First-principles data

## MnSnTeO₆ (P321, trigonal)
r²SCAN results
conventional cell volume: 323.2 Å³
number of formula units Z: 3

## CaRuCuSi₂ (I4̄m2, tetragonal)
r²SCAN results
unit cell volume: 163.2 Å³
number of formula units Z: 2